Crystal	Space group	Functional	Result
InSr$_{2}$	Cmcm, #63	r2SCAN	maximum ρλ over the transport axes 49.0 ×10⁻¹⁶ Ω m²; current spin polarization -1 %
Co$_{4}$Ti$_{3}$Zr$_{2}$	P2$_{1}$/c, #14	r2SCAN	maximum ρλ over the transport axes 30.1 ×10⁻¹⁶ Ω m²
Cu$_{2}$PdSe$_{4}$	Imma, #74	r2SCAN	maximum ρλ over the transport axes 26.0 ×10⁻¹⁶ Ω m²
Ti2Al	Cmcm	r2SCAN	maximum ρλ over the transport axes 33.7 ×10⁻¹⁶ Ω m²
CoPuSn	P-62m, #189	r2SCAN	maximum ρλ over the transport axes 35.3 ×10⁻¹⁶ Ω m²; current spin polarization -55 %
HfMg$_{2}$N$_{4}$Nb	P2/m, #10	r2SCAN	maximum ρλ over the transport axes 30.2 ×10⁻¹⁶ Ω m²
NiZn$_{16}$Zr$_{2}$	R3m, #160	r2SCAN	maximum ρλ over the transport axes 21.0 ×10⁻¹⁶ Ω m²
IrMoZr$_{2}$	P4/mmm, #123	r2SCAN	maximum ρλ over the transport axes 11.8 ×10⁻¹⁶ Ω m²
Ca2Rh4GaGe3	P-4m2	r2SCAN	maximum ρλ over the transport axes 27.1 ×10⁻¹⁶ Ω m²
InNa$_{2}$	C222$_{1}$, #20	r2SCAN	maximum ρλ over the transport axes 383 ×10⁻¹⁶ Ω m²
Au$_{6}$PdPt	P4/mmm, #123	r2SCAN	maximum ρλ over the transport axes 10.9 ×10⁻¹⁶ Ω m²
Ba4BiI3	P2/c	r2SCAN+rVV10	maximum ρλ over the transport axes 39.2 ×10⁻¹⁶ Ω m²
SrInGa	Imm2	r2SCAN	maximum ρλ over the transport axes 56.7 ×10⁻¹⁶ Ω m²
AsNbRh	Pnma, #62	r2SCAN	maximum ρλ over the transport axes 20.2 ×10⁻¹⁶ Ω m²
ScTiGa	P4/nmm	r2SCAN	maximum ρλ over the transport axes 50.4 ×10⁻¹⁶ Ω m²; current spin polarization 19 %
Co$_{2}$Sc$_{2}$Sn	C2/c, #15	r2SCAN	maximum ρλ over the transport axes 43.9 ×10⁻¹⁶ Ω m²
Ga$_{3}$GeRh$_{4}$Y$_{2}$	P-4m2, #115	r2SCAN	maximum ρλ over the transport axes 29.6 ×10⁻¹⁶ Ω m²
COTi$_{4}$	I4$_{1}$md, #109	r2SCAN	maximum ρλ over the transport axes 33.2 ×10⁻¹⁶ Ω m²
GePtSiY$_{2}$	C2/m, #12	r2SCAN	maximum ρλ over the transport axes 32.3 ×10⁻¹⁶ Ω m²; current spin polarization 16 %
BiPd$_{3}$	Pmmn, #59	r2SCAN	maximum ρλ over the transport axes 20.1 ×10⁻¹⁶ Ω m²
AlYZr$_{2}$	Cmcm, #63	r2SCAN	maximum ρλ over the transport axes 24.7 ×10⁻¹⁶ Ω m²
Mn$_{4}$P$_{2}$Sr	Cmmm, #65	r2SCAN	maximum ρλ over the transport axes 161 ×10⁻¹⁶ Ω m²
RuSe$_{2}$Y$_{4}$	Cmcm, #63	r2SCAN+rVV10	maximum ρλ over the transport axes 66.7 ×10⁻¹⁶ Ω m²
Ca2Ni3Al9	C2/c	r2SCAN	maximum ρλ over the transport axes 66.3 ×10⁻¹⁶ Ω m²
LaRhZn3	P21/m	r2SCAN	maximum ρλ over the transport axes 24.3 ×10⁻¹⁶ Ω m²
La$_{3}$N$_{5}$V	I4/mcm, #140	r2SCAN	maximum ρλ over the transport axes 41.9 ×10⁻¹⁶ Ω m²; current spin polarization -96 %
AuLa$_{2}$	Cmc2$_{1}$, #36	r2SCAN	maximum ρλ over the transport axes 31.0 ×10⁻¹⁶ Ω m²
SSeY$_{2}$	R3m, #160	r2SCAN	maximum ρλ over the transport axes 176 ×10⁻¹⁶ Ω m²
Ta4W3Mn	P4/mmm	r2SCAN	maximum ρλ over the transport axes 15.4 ×10⁻¹⁶ Ω m²
Mg$_{4}$Pt$_{15}$Zr	P4/mmm, #123	r2SCAN	maximum ρλ over the transport axes 17.1 ×10⁻¹⁶ Ω m²
AsK$_{2}$Pd$_{3}$	R-3m, #166	r2SCAN	maximum ρλ over the transport axes 25.8 ×10⁻¹⁶ Ω m²
ErNiGe2	Cmcm, no. 63	r2SCAN	maximum ρλ over the transport axes 23.3 ×10⁻¹⁶ Ω m²